monoclinic Hf3S3Se2Te [Cm, No. 8], atomically thin sheet, 2 layers; r2SCAN-L (remark: doubtful); conduction band minimum below the vacuum level: 4.83 eV
rhombohedral Ho7PtI12 [R-3, No. 148], (11-20) facet, outermost layer I, subsurface I, from the bulk band edges; r2SCAN+rVV10 (remark: 4f levels left out); conduction band minimum below the vacuum level: 3.51 eV
Cu4TiTe4 [I-42m], (112) surface, ending in Ti over 4 Te, from the bulk band edges; HSE06 hybrid DFT; conduction band minimum below the vacuum level: 3.01 eV
monoclinic Sn2TeSe6 [C2/m, No. 12], (20-1) facet, outermost layer 3 Se, subsurface Sn2Te, from the bulk band edges; HSE06 hybrid DFT; conduction band minimum below the vacuum level: 5.15 eV
γ-YDS [P21/c, No. 14], (011) facet, outermost layer YO, subsurface O, from the bulk band edges; r2SCAN meta-GGA; conduction band minimum below the vacuum level: 0.67 eV
tetragonal SrLa2Ta2N6 [I4/mmm, No. 139], (001) facet, outermost layer half a plane of Sr, subsurface 2 N, from the bulk band edges; r2SCAN meta-GGA (remark: The ionisation energy lies outside the usual range, so it may be wrong); conduction band minimum below the vacuum level: 0.88 eV
rhombohedral scandium(III) selenide [R-3m, No. 166], atomically thin sheet, 2 layers; HSE06+D3; conduction band minimum below the vacuum level: 4.68 eV
RbVO(PO4) [P212121], (010) surface, ending in O over P, 2 O and O, from the bulk band edges; r2SCAN+U; conduction band minimum below the vacuum level: 4.74 eV